Calculated properties

According to r2SCAN, Zr8Fe3Cu in C222 has a volume of the unit cell of 457.4 Å³, a number of formula units Z of 2 and a volume per atom of 19.06 Å³. At the MACE-MPA-0 (machine-learned potential) level, Sn2TaSb3O12 in P1 shows a volume of the unit cell of 244.5 Å³ and a number of atoms in the cell of 18. According to MACE-MPA-0 (machine-learned potential), TaCuAl in Imma has a volume of the unit cell (12 atoms) of 173.3 Å³. At the PBEsol level, Co4Ga3Ge in R3 shows a volume of the unit cell (hexagonal axes, Z = 3) of 287.0 Å³. At the PBEsol level, YScCSe in P6_3mc shows a volume of the unit cell of 142.0 Å³ and a number of atoms in the cell of 8. According to GFN1-xTB (tight binding), ZrTiS4 in P2_12_12 has a volume of the unit cell (12 atoms) of 236.9 Å³. At the r2SCAN+D4 level, tetradymite-type Bi2Te2Se shows a volume of the unit cell (hexagonal axes, Z = 3) of 501.1 Å³. According to r2SCAN+U, double perovskite Sr2CoTeO6 has a volume of the unit cell (20 atoms) of 252.6 Å³ and a volume per atom of 12.63 Å³. According to MACE-MPA-0 (machine-learned potential), BaPbTiO4 in I4mm has a volume of the unit cell of 214.6 Å³ and a number of formula units Z of 2. At the SevenNet-0 (machine-learned potential) level, Mg2HfNbO6 in P4/mmm shows a volume of the unit cell of 133.1 Å³ and a number of formula units Z of 1. According to PBEsol, B3Al2Sb5 in Imm2 has a volume of the unit cell of 437.9 Å³, a number of formula units Z of 2 and a volume per atom of 21.90 Å³. At the LDA level, alpha-Al2O3 shows a volume of the unit cell (hexagonal axes) of 249.9 Å³ and a number of formula units Z of 6. At the PET-OMAD-S (machine-learned potential) level, SrAl2As2 in P6_3/mmc shows a volume of the unit cell (10 atoms) of 243.5 Å³. At the r2SCAN level, CaHSBr in P63mc shows a volume of the unit cell (Z = 2) of 203.7 Å³. According to SevenNet-l3i5 (machine-learned potential), Au2ZrCl6 in P-3m1 (remark: doubtful: it relaxed to a cell whose proportions differ from the given one's by over 8%) has a volume of the unit cell (Z = 1) of 360.6 Å³. At the SevenNet-l3i5+D3(BJ) (machine-learned potential) level, SbIn3S6 in P2_1/m shows a volume of the unit cell of 457.7 Å³ and a number of formula units Z of 2. According to r2SCAN+U+rVV10, RbCo2ScCl8 in C2/m has a volume of the unit cell (Z = 2) of 645.1 Å³ and a volume per atom of 26.88 Å³. According to rev-vdW-DF2, SrSiSn3 in Fmm2 has a volume of the unit cell (20 atoms) of 588.9 Å³ and a volume per atom of 29.44 Å³. At the r2SCAN+rVV10 level, Be4TeSe3 in P-43m shows a volume of the unit cell of 146.9 Å³ and a number of formula units Z of 1. At the r2SCAN level, BaSr5 in C2/m shows a volume of the unit cell of 694.8 Å³, a number of formula units Z of 2 and a volume per atom of 57.90 Å³. At the LDA level, Sn2CdZnSe4 in I-42m shows a volume of the unit cell of 484.8 Å³ and a number of formula units Z of 2. According to vdW-DF-cx, ZnWO4 in P2/c has a volume of the unit cell (Z = 2) of 133.2 Å³. At the PBE level, KSbN2O8 in R-3 shows a volume of the unit cell (hexagonal axes) of 443.6 Å³, a number of formula units Z of 3 and a volume per atom of 12.32 Å³. According to HSE06, CoCu8 in Immm (remark: doubtful) has a volume of the unit cell of 217.5 Å³ and a number of formula units Z of 2.